{"compound": "BiRh2Te3(001) surface", "space_group": "P21, #4", "method": "BEEF-vdW, on RPBE's structures", "C adsorption energy (BEEF-vdW) [eV]": 4.06, "E_ads of CH3 (BEEF-vdW) [eV]": 0.75, "BEEF-vdW adsorption energy difference E_ads(C) − E_ads(CH3) [eV]": 3.31}